First-principles data

With r²SCAN, we obtain for La3AlC3 (Pnma) a conventional cell volume of 520.0 Å³ and a number of formula units Z of 4.

Calculations on Co3Re (Imm2) with PET-OMat-S (machine-learned potential) yield a cell volume V (Z = 2) of 93.42 Å³ and a volume per atom of 11.68 Å³.

With GGA-PBEsol, we obtain for Sc2Ge2Se7 (C2/m) a conventional cell volume of 580.4 Å³ and a number of atoms in the cell of 22.

Calculations on RuFeO3 (R3c) with CHGNet 0.3.0 (machine-learned potential) (remark: doubtful: it relaxed to a cell whose proportions differ from the given one's by over 8%) yield a cell volume (hexagonal axes, Z = 6) of 323.8 Å³.

With r²SCAN+D3(BJ), we obtain for CuSnSb (F-43m) a cell volume V of 271.0 Å³ and a number of atoms in the cell of 12.

Calculations on TiWAl4 (Amm2) with r²SCAN yield a unit-cell volume (12 atoms) of 183.3 Å³ and a volume per atom of 15.27 Å³.

With r²SCAN+D4, we obtain for rhombohedral YOF (R-3m) a conventional cell volume (hexagonal axes, Z = 6) of 234.5 Å³.

With PET-OMat-S (machine-learned potential), we obtain for ScNi3 (Pm-3m) a volume of the unit cell of 50.71 Å³ and a number of atoms in the cell of 4.

Calculations on InAlPAs (P3m1) with HSE yield a unit cell volume of 96.89 Å³ and a number of formula units Z of 1.

With GGA-PBE, we obtain for Na3AsS4 (P-421c) a volume of the conventional unit cell (16 atoms) of 363.8 Å³ and a volume per atom of 22.73 Å³.

Calculations on NaBiNb2O6 (Fm-3m) with SevenNet-l3i5 (machine-learned potential) yield a unit cell volume of 533.4 Å³, a number of formula units Z of 4 and a volume per atom of 13.34 Å³.

With r²SCAN+D4, we obtain for AuSe (P2/m) a unit cell volume of 214.9 Å³ and a number of atoms in the cell of 8.

With r²SCAN, we obtain for BaNi5Ga3 (P4/mmm) a unit cell volume of 142.4 Å³ and a number of atoms in the cell of 9.

With r²SCAN, we obtain for ordered Hf1.5Zr0.5N (Pm) a conventional cell volume (6 atoms) of 92.94 Å³.

With PET-MAD-S 1.6+D3(BJ) (machine-learned potential), we obtain for HfSnGeSi3N8 (Pm) a cell volume of 173.4 Å³ and a number of atoms in the cell of 14.

Calculations on Nb2AgCl12 (P-1) with rVV10 yield a unit cell volume of 378.1 Å³, a number of atoms in the cell of 15 and a volume per atom of 25.21 Å³.